First-principles data

Compound; Symmetry; Method; Spin-only saturation magnetization μ₀M_s [T]
V₃CrMn₂; P4/mmm; r2SCAN + SOC; 0.12
MnCrSe₄; P2/m; r2SCAN + SOC; 0.50
Rb3VOF5; I4mm; r2SCAN + SOC; 0.06
Ni2Pd8Al; C2/m; r2SCAN + SOC; 0.25